First-principles data

DFT-HSE06 gives TiW₂AlC₂ (P6₃/mmc) a density of states within about 0.4 eV of the Fermi energy of 0.330 states/eV per atom.
DFT-PBEsol gives MnRhBi (F-43m) a density of states within about 0.4 eV of the Fermi energy of 0.700 states/eV per atom, a spin polarisation in the vicinity of the Fermi level of 6.91 %, a highest phonon frequency at q = 0 for the cell used in the calculation of 191.8 cm^-1 and a largest atomic spin magnetic moment of 3.700 μ_B.